Calculated properties

| formula | symmetry | case | method | remark | result | experiment |
|---|---|---|---|---|---|---|
| Ho5SiS5 | No. 8 | - | r2SCAN meta-GGA | - | density 6.56 g/cm³; energy above competing phases 52 meV/atom; states at Fermi level 0.20 per eV per atom | - |
| AlB4P3As2 | No. 160 | - | GFN1-xTB (tight binding) | - | mean electron mass 0.44 electron masses | - |
| AlZn3Sr2 | No. 187 | ε_biax = +2% in the (11-20) plane, all other strains zero | r2SCAN meta-GGA | - | mean distance to the nearest neighbour 2.892 Å; shortest distance from Zn to its first shell of neighbours 2.635 Å; longest distance from Zn to its first shell of neighbours 2.674 Å | - |
| VNi3/Ga2AsSb (001) interface | - | - | r2SCAN meta-GGA | - | interface energy 0.86 J/m² | - |
| rock-salt YN | Fm-3m | - | QSGW | - | theoretical band gap 1.38 eV | band gap = 1.5 eV |
| hexagonal BN | - | Mg–vacancy defect pair (Mg_B–V_B) | HSE06 hybrid DFT | Mg_B–v_B(-2) may not be converged; Mg_B–v_B can rearrange into a lower defect | net spin moment (charge -2) 0 μB | - |
| Ta4TiS10 | No. 160 | - | r²SCAN+rVV10 | - | sizes of spin moments (with spin-orbit coupling, Ta) 0.20 μB; net spin moment (with spin-orbit coupling) 1.79 μB per formula unit | - |
| Nb | - | - | LAK | - | net moment 0.00 μB per atom | - |
| Ba2GeTe5 | Cm | - | r²SCAN+rVV10 | - | elastic constant (C44) 8.7 GPa; elastic constant (C55) 1.9 GPa; elastic constant (C66) 13.0 GPa; elastic constant (C15) 4.0 GPa; elastic constant (C25) 0.9 GPa; elastic constant (C35) -1.5 GPa | - |
| B4C | No. 8 | Mo atom occupying a B lattice site (Mo_B) | r²SCAN, against HSE06's band edges | - | defect's donor level, below the conduction-band bottom 1.94 eV; defect's acceptor level, above the valence-band top 2.18 eV; defect's deepest level, from the nearer band edge 1.86 eV | - |
| BaV2O10P2 | No. 14 | - | r²SCAN+U and HSE06 | - | highest polar longitudinal frequency 1201 cm-1 | - |
| Ba2Pd4In3Bi | P-4m2 | - | r2SCAN meta-GGA | - | absorption of a small sphere in water (400 to 700 nm) 33 μm²/μm³; absorption of a small sphere in water (700 to 1350 nm) 4.0 μm²/μm³ | - |
| PtIrRhTa | No. 47 | - | r2SCAN meta-GGA | - | absorption of a small sphere in water (400 to 700 nm) 6.0 μm²/μm³; absorption of a small sphere in water (700 to 1350 nm) 3.5 μm²/μm³ | - |
| nickelskutterudite (NiAs3) | No. 204 | - | r2SCAN meta-GGA | - | elastic constant (C11) 197 GPa; elastic constant (C12) 56.9 GPa; elastic constant (C44) 50.2 GPa | - |
| AcPd2Tl | Pmma | - | r2SCAN meta-GGA | - | energy of formation -0.71 eV per atom | - |
| RhPt2Ag | P4/mmm | - | r2SCAN meta-GGA | - | site moments (Rh) 1.13 μB; site moments (Pt) 0.34 μB | - |